DFT results

crystal	space group	system	functional	remark	result
C₄H₈CdO₆	P2₁/c	-	r²SCAN+rVV10	-	calculated least direct gap 5.05 eV
Co₃NbSi₄	R3	-	DFT (LDA)	doubtful: it includes the strain energy of another functional's geometry	energy of formation -0.47 eV per atom
SrCaMgS3	C2/c	on the lattice of SrCaMgSe3	DFT-r2SCAN	-	lowest optical phonon at the zone centre (negative if imaginary) -143.7 cm⁻¹
Zn₄Cu₅Mg	P4/mmm	-	DFT-r2SCAN	-	elastic constant (C11) 131 GPa; elastic constant (C12) 111 GPa; elastic constant (C13) 108 GPa; elastic constant (C33) 134 GPa; elastic constant (C44) 90.3 GPa; elastic constant (C66) 93.5 GPa
TaTl₂SCl₅	I4mm	-	DFT-HSE06	-	calculated band gap 2.92 eV
Cr17FeSi36	P4/mmm	-	DFT-r2SCAN	the magnetic order is undecided	largest atomic moment 1.44 μB; magnetisation 0.03 T; size of the spin polarisation at Fermi level 57 %; lead of parallel spins over the best other order -9 meV per magnetic atom
YbLa₂H₈	Immm	-	DFT-r2SCAN	-	mean Bader charge (La) 1.81 e; mean Bader charge (Yb) 1.59 e; mean Bader charge (H) -0.65 e
NiSrBa₃	Cc	-	r²SCAN+rVV10	-	energy of formation 0.03 eV per atom
Cd₂SeTe	P-4m2	ε = +3% along [100], all other strain components zero	DFT-HSE06	-	calculated smallest direct gap 0.910 eV
Cr₄GeS₈	F-43m	-	r²SCAN, Reuss's bound at 300 K	-	Reuss bulk modulus at 300 K by r2SCAN 60.8 GPa
CeCaK₂Se₄	P2/m	-	r²SCAN+rVV10 shifted to the HSE06 gap	-	refractive index at 589 nm (at 34° from c) 2.34; refractive index at 589 nm (along b) 2.78; refractive index at 589 nm (at 16° from a) 2.80
BiRb₃Se₃	P2₁3	-	r²SCAN+rVV10	-	net moment 0.00 μB per atom
SnHfTe₄	P3m1	Pb_Sn center, 1 of 4 replaced	v2-sregTM	-	density of states within about 0.4 eV of the Fermi level 0.356 states/eV per atom
TbCe₂Rb₃S₆	C2/m	-	r²SCAN+rVV10	-	nearest neighbours (Tb–S) 2.79 Å; nearest neighbours (Ce–S) 2.87 Å; nearest neighbours (Rb–S) 3.31 Å
clinopyroxene zinc metasilicate	-	holes	r²SCAN + SOC	-	Seebeck coefficient at 300 K (doping 1e+18 per cm³) 697 μV/K; Seebeck coefficient at 300 K (doping 1e+19 per cm³) 499 μV/K; Seebeck coefficient at 300 K (doping 1e+20 per cm³) 308 μV/K; Seebeck coefficient at 300 K (doping 1e+21 per cm³) 150 μV/K
Hf3Co4Si4	Immm	-	DFT-r2SCAN	-	states at Fermi level with spin-orbit coupling 0.46 per eV per atom; cohesive energy with spin-orbit coupling 5.75 eV/atom
CuHf₆Sb₂	P-62m	-	DFT-r2SCAN	-	permittivity at 633 nm (ε1) 2.9; permittivity at 633 nm (ε2) 18
Pd₃Hf(0001) slab	R-3m	4.6 Å thick film	PET-MAD-S 1.6 (machine-learned potential)	-	surface energy 1.74 J/m²
CaFe3Ti4O12	Im-3	-	r²SCAN+U	-	shear modulus 113 GPa; Young's modulus 288 GPa
aluminum nitride	-	(Li_Al + Hᵢ) complex	PBE0	-	transition level above valence band (+1/0) 0.89 eV; transition level above valence band (0/-1) 1.46 eV; transition level above valence band (-1/-3) 5.41 eV
Ti5Mo	P4/mmm	-	DFT-r2SCAN	-	wavelength (dip in reflectance) 520 nm; reflectance (dip in reflectance) 47 %
magnesium selenite	Pnma	Zn_Mg center, Δμ at the growth limit of lowest defect ΔHf	r²SCAN with HSE06 band edges	further charges may be stable	formation energy with Fermi level at valence band top (charge 0) 0.30 eV
CaBe2Ge2	P4/nmm	-	DFT-r2SCAN	-	field gradient Vzz (Ca) 1.34 ×10²¹ V/m²; field gradient's asymmetry (Ca) 0.00; quadrupole coupling size (Ca) 1.32 MHz; highest NQR line (Ca) 0.283 MHz
MgHgSe2	Pmn21	-	r²SCAN+rVV10	-	mean electron mass 0.13 electron masses